{"compound": "YSc₃O₆ (yttrium scandium oxide)", "space_group": "P2₁/m", "method": "r2SCAN", "Fröhlich coupling constant αh": 2.8, "electron Fröhlich coupling constant": 2.3}